First-principles data

* tetragonal MgZrZn [I4mm]: r2SCAN meta-GGA EFG tensor eigenvalue V_zz for Mg -0.69 ×10²¹ V/m², EFG asymmetry parameter η at the Mg site 0.00, modulus of the magnesium nuclear quadrupole coupling e²Qq/h 3.31 MHz, maximum magnesium nuclear quadrupole resonance (NQR) frequency 0.993 MHz, EFG tensor eigenvalue V_zz for Zr 1.99 ×10²¹ V/m², EFG asymmetry parameter η at the Zr site 0.00
* hexagonal Zr4C2AsS [P-6m2]: r2SCAN meta-GGA EFG tensor eigenvalue V_zz for S 2.12 ×10²¹ V/m², EFG asymmetry parameter η at the S site 0.00, modulus of the sulfur nuclear quadrupole coupling e²Qq/h 3.55 MHz, maximum sulfur nuclear quadrupole resonance (NQR) frequency 1.77 MHz
* orthorhombic RbMgAlH6 [Imma]: r2SCAN meta-GGA EFG tensor eigenvalue V_zz for Rb 0.74 ×10²¹ V/m², EFG asymmetry parameter η at the Rb site 0.36, modulus of the rubidium nuclear quadrupole coupling e²Qq/h 2.40 MHz, maximum rubidium nuclear quadrupole resonance (NQR) frequency 1.22 MHz, EFG tensor eigenvalue V_zz for Mg -1.10 ×10²¹ V/m², EFG asymmetry parameter η at the Mg site 0.41
* orthorhombic BaYb2O4 [Pnma]: r2SCAN meta-GGA EFG tensor eigenvalue V_zz for Ba -11.1 ×10²¹ V/m², EFG asymmetry parameter η at the Ba site 0.62, modulus of the barium nuclear quadrupole coupling e²Qq/h 63.4 MHz, maximum barium nuclear quadrupole resonance (NQR) frequency 33.7 MHz
* monoclinic Ac2AuP2O [C2/m]: r2SCAN meta-GGA EFG tensor eigenvalue V_zz for O 0.33 ×10²¹ V/m², modulus of the oxygen nuclear quadrupole coupling e²Qq/h 0.203 MHz, maximum oxygen nuclear quadrupole resonance (NQR) frequency 0.061 MHz
* NiPdF2 [R-3m]: r²SCAN+U+rVV10 EFG tensor eigenvalue V_zz for Ni 0.27 ×10²¹ V/m², EFG asymmetry parameter η at the Ni site 0.00, modulus of the nickel nuclear quadrupole coupling e²Qq/h 1.07 MHz, maximum nickel nuclear quadrupole resonance (NQR) frequency 0.533 MHz, EFG tensor eigenvalue V_zz for F -0.95 ×10²¹ V/m², EFG asymmetry parameter η at the F site 0.00
* monoclinic Nb2RuTe4 [C2/m]: r2SCAN meta-GGA EFG tensor eigenvalue V_zz for Ru 6.65 ×10²¹ V/m², EFG asymmetry parameter η at the Ru site 0.88, modulus of the ruthenium nuclear quadrupole coupling e²Qq/h 73.9 MHz, maximum ruthenium nuclear quadrupole resonance (NQR) frequency 19.9 MHz, EFG tensor eigenvalue V_zz for Nb -4.04 ×10²¹ V/m², EFG asymmetry parameter η at the Nb site 0.34
* monoclinic LiTbP4O12 (lithium terbium polyphosphate) [C2/c]: r2SCAN meta-GGA EFG tensor eigenvalue V_zz for Li -0.168 ×10²¹ V/m², EFG asymmetry parameter η at the Li site 0.28, modulus of the lithium nuclear quadrupole coupling e²Qq/h 0.162 MHz, maximum lithium nuclear quadrupole resonance (NQR) frequency 0.082 MHz
* tetragonal MgRhAg2 [P4/mmm]: r2SCAN meta-GGA EFG tensor eigenvalue V_zz for Mg 1.24 ×10²¹ V/m², EFG asymmetry parameter η at the Mg site 0.00, modulus of the magnesium nuclear quadrupole coupling e²Qq/h 5.97 MHz, maximum magnesium nuclear quadrupole resonance (NQR) frequency 1.79 MHz, EFG tensor eigenvalue V_zz for Rh -4.54 ×10²¹ V/m², EFG asymmetry parameter η at the Rh site 0.00
* tetragonal Hf2MnFe5B2 [P4/mbm]: r2SCAN meta-GGA EFG tensor eigenvalue V_zz for Hf -7.21 ×10²¹ V/m², EFG asymmetry parameter η at the Hf site 0.32, modulus of the hafnium nuclear quadrupole coupling e²Qq/h 587 MHz, maximum hafnium nuclear quadrupole resonance (NQR) frequency 125 MHz, EFG tensor eigenvalue V_zz for Mn -1.78 ×10²¹ V/m², EFG asymmetry parameter η at the Mn site 0.00
* Sc5Bi4Te [I4/m]: r²SCAN+rVV10 EFG tensor eigenvalue V_zz for Bi -1.63 ×10²¹ V/m², EFG asymmetry parameter η at the Bi site 0.06, modulus of the bismuth nuclear quadrupole coupling e²Qq/h 16.6 MHz, maximum bismuth nuclear quadrupole resonance (NQR) frequency 2.76 MHz, EFG tensor eigenvalue V_zz for Te -0.06 ×10²¹ V/m², EFG asymmetry parameter η at the Te site 0.00
* orthorhombic LiLaSn2 [Cmcm]: r2SCAN meta-GGA EFG tensor eigenvalue V_zz for Li 0.03 ×10²¹ V/m², EFG tensor eigenvalue V_zz for La -3.07 ×10²¹ V/m², EFG asymmetry parameter η at the La site 0.10, modulus of the lanthanum nuclear quadrupole coupling e²Qq/h 15.3 MHz, maximum lanthanum nuclear quadrupole resonance (NQR) frequency 3.27 MHz
* trigonal Cm2O2Se [P-3m1]: r2SCAN meta-GGA EFG tensor eigenvalue V_zz for O -1.49 ×10²¹ V/m², EFG asymmetry parameter η at the O site 0.02, modulus of the oxygen nuclear quadrupole coupling e²Qq/h 0.923 MHz, maximum oxygen nuclear quadrupole resonance (NQR) frequency 0.277 MHz, EFG tensor eigenvalue V_zz for Se 5.44 ×10²¹ V/m², EFG asymmetry parameter η at the Se site 0.01
* tetragonal Y2RhPt3Ga4 [P-4m2]: r2SCAN meta-GGA EFG tensor eigenvalue V_zz for Y 3.18 ×10²¹ V/m², EFG asymmetry parameter η at the Y site 0.09, EFG tensor eigenvalue V_zz for Rh 3.25 ×10²¹ V/m², EFG asymmetry parameter η at the Rh site 0.00
* BaCoRuGe2 [I-4m2]: r2SCAN meta-GGA EFG tensor eigenvalue V_zz for Ge 7.92 ×10²¹ V/m², EFG asymmetry parameter η at the Ge site 0.74, modulus of the germanium nuclear quadrupole coupling e²Qq/h 37.6 MHz, maximum germanium nuclear quadrupole resonance (NQR) frequency 5.98 MHz
* rhombohedral Na4ZnCr3O8 [R-3m]: r²SCAN+U EFG tensor eigenvalue V_zz for Zn 2.66 ×10²¹ V/m², EFG asymmetry parameter η at the Zn site 0.00, modulus of the zinc nuclear quadrupole coupling e²Qq/h 7.83 MHz, maximum zinc nuclear quadrupole resonance (NQR) frequency 2.35 MHz, EFG tensor eigenvalue V_zz for Cr 1.81 ×10²¹ V/m², EFG asymmetry parameter η at the Cr site 0.94
* triclinic La3Fe [P-1]: r2SCAN meta-GGA EFG tensor eigenvalue V_zz for Fe -10.5 ×10²¹ V/m², EFG asymmetry parameter η at the Fe site 0.40
* monoclinic Na2Co(CO3)(SO4) [P21]: r²SCAN+U EFG tensor eigenvalue V_zz for Co 9.54 ×10²¹ V/m², EFG asymmetry parameter η at the Co site 0.46, modulus of the cobalt nuclear quadrupole coupling e²Qq/h 96.9 MHz, maximum cobalt nuclear quadrupole resonance (NQR) frequency 20.3 MHz, EFG tensor eigenvalue V_zz for C 3.04 ×10²¹ V/m², EFG asymmetry parameter η at the C site 0.30
* rhombohedral BaRhCuZn [R3m]: r2SCAN meta-GGA EFG tensor eigenvalue V_zz for Cu 7.23 ×10²¹ V/m², EFG asymmetry parameter η at the Cu site 0.00, modulus of the copper nuclear quadrupole coupling e²Qq/h 38.4 MHz, maximum copper nuclear quadrupole resonance (NQR) frequency 19.2 MHz, EFG tensor eigenvalue V_zz for Zn 8.94 ×10²¹ V/m², EFG asymmetry parameter η at the Zn site 0.00
* EuCd2Sb2 [P-3m1]: r²SCAN+rVV10 EFG tensor eigenvalue V_zz for Eu 1.68 ×10²¹ V/m², EFG asymmetry parameter η at the Eu site 0.00, modulus of the europium nuclear quadrupole coupling e²Qq/h 36.7 MHz, maximum europium nuclear quadrupole resonance (NQR) frequency 11.0 MHz, EFG tensor eigenvalue V_zz for Cd 0.87 ×10²¹ V/m², EFG asymmetry parameter η at the Cd site 0.00
* triclinic C32H32CuN2O10 [P-1]: r²SCAN+rVV10 EFG tensor eigenvalue V_zz for N -5.68 ×10²¹ V/m², EFG asymmetry parameter η at the N site 0.13, modulus of the nitrogen nuclear quadrupole coupling e²Qq/h 2.81 MHz, maximum nitrogen nuclear quadrupole resonance (NQR) frequency 2.20 MHz, EFG tensor eigenvalue V_zz for Cu -5.50 ×10²¹ V/m², EFG asymmetry parameter η at the Cu site 0.37
* orthorhombic MgHgSe2 [Pmn21]: r²SCAN+rVV10 EFG tensor eigenvalue V_zz for Mg -0.169 ×10²¹ V/m², EFG asymmetry parameter η at the Mg site 0.98, modulus of the magnesium nuclear quadrupole coupling e²Qq/h 0.815 MHz, maximum magnesium nuclear quadrupole resonance (NQR) frequency 0.216 MHz
* tetragonal VBe12 (vanadium dodecaberyllide) [I4/mmm]: r2SCAN meta-GGA EFG tensor eigenvalue V_zz for V -3.80 ×10²¹ V/m², EFG asymmetry parameter η at the V site 0.00, modulus of the vanadium nuclear quadrupole coupling e²Qq/h 4.78 MHz, maximum vanadium nuclear quadrupole resonance (NQR) frequency 1.02 MHz
* tetragonal RaCuSF [P4/nmm]: r2SCAN meta-GGA EFG tensor eigenvalue V_zz for Ra -11.7 ×10²¹ V/m², EFG asymmetry parameter η at the Ra site 0.00, EFG tensor eigenvalue V_zz for Cu 2.20 ×10²¹ V/m², EFG asymmetry parameter η at the Cu site 0.00, modulus of the copper nuclear quadrupole coupling e²Qq/h 11.7 MHz, maximum copper nuclear quadrupole resonance (NQR) frequency 5.84 MHz
* trigonal K2LiCrCl6 [P-3m1]: r²SCAN+U+rVV10 EFG tensor eigenvalue V_zz for K 0.71 ×10²¹ V/m², EFG asymmetry parameter η at the K site 0.00, modulus of the potassium nuclear quadrupole coupling e²Qq/h 1.04 MHz, maximum potassium nuclear quadrupole resonance (NQR) frequency 0.521 MHz, EFG tensor eigenvalue V_zz for Li 0.043 ×10²¹ V/m², EFG asymmetry parameter η at the Li site 0.00
* orthorhombic La4As3F [Cmmm]: r²SCAN+rVV10 EFG tensor eigenvalue V_zz for F 0.55 ×10²¹ V/m², EFG asymmetry parameter η at the F site 0.36
* C4H8N2OS [P21/c]: r²SCAN+rVV10 EFG tensor eigenvalue V_zz for O -14.9 ×10²¹ V/m², EFG asymmetry parameter η at the O site 0.18, modulus of the oxygen nuclear quadrupole coupling e²Qq/h 9.24 MHz, maximum oxygen nuclear quadrupole resonance (NQR) frequency 2.75 MHz, EFG tensor eigenvalue V_zz for S 20.5 ×10²¹ V/m², EFG asymmetry parameter η at the S site 0.68
* Sc2Ta4Sn3C3 [C2/c]: r2SCAN meta-GGA EFG tensor eigenvalue V_zz for Sc -0.96 ×10²¹ V/m², EFG asymmetry parameter η at the Sc site 0.87, modulus of the scandium nuclear quadrupole coupling e²Qq/h 5.09 MHz, maximum scandium nuclear quadrupole resonance (NQR) frequency 1.00 MHz
* trigonal Cs2LiScI6 [P-3m1]: r²SCAN+rVV10 EFG tensor eigenvalue V_zz for I 16.4 ×10²¹ V/m², EFG asymmetry parameter η at the I site 0.44, modulus of the iodine nuclear quadrupole coupling e²Qq/h 273 MHz, maximum iodine nuclear quadrupole resonance (NQR) frequency 78.9 MHz
* orthorhombic BaGeO2S [Cmcm]: r2SCAN meta-GGA EFG tensor eigenvalue V_zz for S 13.4 ×10²¹ V/m², EFG asymmetry parameter η at the S site 0.10, modulus of the sulfur nuclear quadrupole coupling e²Qq/h 22.4 MHz, maximum sulfur nuclear quadrupole resonance (NQR) frequency 11.2 MHz
* orthorhombic FeNi3Rh [Cmcm]: r2SCAN meta-GGA EFG tensor eigenvalue V_zz for Fe 2.13 ×10²¹ V/m², EFG asymmetry parameter η at the Fe site 0.35, EFG tensor eigenvalue V_zz for Rh 4.22 ×10²¹ V/m², EFG asymmetry parameter η at the Rh site 0.32
* monoclinic VWP4 [Cm]: r2SCAN meta-GGA EFG tensor eigenvalue V_zz for V 2.99 ×10²¹ V/m², EFG asymmetry parameter η at the V site 0.45, modulus of the vanadium nuclear quadrupole coupling e²Qq/h 3.76 MHz, maximum vanadium nuclear quadrupole resonance (NQR) frequency 0.788 MHz, EFG tensor eigenvalue V_zz for W 16.0 ×10²¹ V/m², EFG asymmetry parameter η at the W site 0.28